## Sr2CaLaIr [P4/mmm]
r2SCAN meta-GGA results
Ca quadrupolar coupling magnitude: 0.640 MHz
highest ν$_{NQR}$(Ca): 0.137 MHz
lanthanum electric field gradient (EFG) asymmetry parameter: 0.00

## Dy$_{2}$SnS$_{5}$ [Pbam], at 600 kelvin
r2SCAN meta-GGA results
κ$_{lat}$: 1.8 W/m-K
κ$_{lat}$ without phonon-isotope scattering: 1.9 W/m-K
lattice thermal conductivity at a grain size of 100 nm: 1.5 W/m-K
phonon thermal diffusivity: 0.95 mm²/s
heat capacity at constant volume (C$_{v}$): 1.95 MJ/(m³ K)
anharmonic phonon line width in % of frequency (heat-capacity-weighted average): 4.1

## Sc4Ru7As6 [Im-3m]
r2SCAN meta-GGA results
arsenic 4p occupation number per atom: 3.6
mean energy of the filled arsenic 4p states measured from the Fermi level: -4.62 eV

## amorphous Si90B10 oxynitride with 20% N
r²SCAN+rVV10 results
remark: a learned potential made the glass
specific heat capacity in the harmonic approximation at 500 K: 0.985 J/(g K)
specific heat capacity in the harmonic approximation at 600 K: 1.06 J/(g K)

## AgCuAl$_{2}$Se$_{4}$ [I$\bar{4}$2m]
r²SCAN + spin-orbit coupling results
remark: The undoped crystal's own electrons and holes change the coefficient by 10 μV/K or more up to 10¹⁸ per cm³ at 900 K, and the second set's often at heavier doping and lower temperature too. Those values hang on the gap, and on giving electrons and holes the same relaxation time. r2SCAN usually makes a gap too narrow. HSE06 gives these bands a gap of 1.68 eV
undoped a-axis Seebeck coefficient at 600 K: -701 uV/K
undoped a-axis Seebeck coefficient at 900 K: -475 uV/K
Seebeck coefficient S$_{c}$ of the undoped material at 600 K: -616 uV/K
Seebeck coefficient S$_{c}$ of the undoped material at 900 K: -457 uV/K

## Cs$_{4}$TiO$_{4}$ [C2/m]
N12 results
computed minimum vertical band gap: 0.815 eV

## La$_{2}$Rh$_{2}$Sn [C2/c]
r2SCAN meta-GGA results
imaginary part of the interband dielectric function at 3 eV: 18
imaginary part of the interband dielectric function at 5 eV: 7.6

## LaGa$_{3}$ [C2/m]
r2SCAN meta-GGA results
450 nm reflectance: 57 %
550 nm reflectance: 56 %
633 nm reflectance: 56 %
650 nm reflectance: 56 %

## Ba2CdPuS5 [Cmc21]
HSE06 hybrid DFT results
computed minimum vertical gap between the valence and conduction bands: 1.58 eV

## OsO4 [I-42m]
HSE06+D3 results
computed electronic band gap: 4.60 eV

## ZrZnGa$_{6}$ [Cmmm]
r2SCAN meta-GGA results
shortest Ga–Ga bond length: 2.48 Å
first-neighbor distance r(Zn–Ga): 2.75 Å
first-neighbor distance r(Zr–Ga): 2.79 Å

## Cs$_{3}$Ho$_{2}$YS$_{6}$ [C2/m]
HSE06 hybrid DFT results
remark: 4f levels left out
computed electronic band gap: 3.02 eV